First-principles data

Within HSE, the bismuth thorium nitride BiTh2N2 (space group I4/mmm, #139) is found to have a volume of the unit cell of 232.5 Å³ and a number of formula units Z of 2. Within GGA-PBE, Cs3SbS3 (space group R3c, #161) is found to have a cell volume V (hexagonal axes, Z = 6) of 1738 Å³. SnPb5Se3TeS2 (space group Cm, #8) was studied in GGA-PBEsol, where its unit cell volume (24 atoms) equals 669.6 Å³ and its volume per atom equals 27.90 Å³. Li2Cu2HfTe4 (space group C2/m) was studied in r2SCAN+rVV10, where its unit-cell volume equals 422.8 Å³ and its number of atoms in the cell equals 18. CSiGe2 (space group Pmm2, #25) was studied in HISS, where its unit cell volume (4 atoms) equals 62.20 Å³. CaH4O2Br2 (space group C2/m, #12) was studied in AM05, where its cell volume equals 344.3 Å³ and its number of atoms in the cell equals 18. MoRuAl4 (space group Cmmm) was studied in GGA-PBEsol, where its volume of the unit cell equals 172.9 Å³ and its number of atoms in the cell equals 12. Zr5TiN6 (space group P-6m2) was studied in MS-PBEl, where its volume of the conventional unit cell equals 140.4 Å³ and its number of atoms in the cell equals 12. Pb2RuGeO6 (space group I4/m, #87) was studied in GGA-PBEsol, where its cell volume equals 236.6 Å³ and its number of atoms in the cell equals 20. Within Stillinger-Weber (force field), Cd2ZnS2Te (space group Imm2) is found to have a conventional cell volume (12 atoms) of 310.8 Å³ and a volume per atom of 25.90 Å³. Within PET-MAD-S 1.6 (machine-learned potential), the tungsten nitride W2N (space group I41/amd, #141) is found to have a cell volume (12 atoms) of 144.8 Å³. LaCN2I (space group P21/m) was studied in r²SCAN, where its cell volume (10 atoms) equals 187.7 Å³ and its volume per atom equals 18.77 Å³.